Simulation summary

Crystal; Space group; System; Method; Remark; Result
cubic Hf₄C₃N; #221; -; PBEsol+SOC; -; room-temperature resistivity 14 micro-ohm cm
RbKAgH3; P21/m; -; r2SCAN; -; r2SCAN-calculated gap in the absence of spin-orbit effects 2.61 eV
cubic Si₈C₇Ge; #216; neutral vacancy on the carbon sublattice (V_{C}) (site 2 of 2), 64-atom simulation cell, with respect to the elemental phases; LDA; doubtful: it includes the strain energy of another functional's geometry; defect formation enthalpy ΔHf 4.4 eV
tetragonal Co₂AuSn; #123; biaxial ε∥ = +1%, (100) plane; PBEsol; -; "lattice parameter c 3.556 Å; volumetric mass density 12.69 g/cc; average nearest-neighbor distance 2.660 Å; shortest Au–X distance (X in the first shell) 2.660 Å; longest Au–neighbour distance in the first coordination sphere 2.825 Å; strain component in the direction normal to (100) -0.910 %"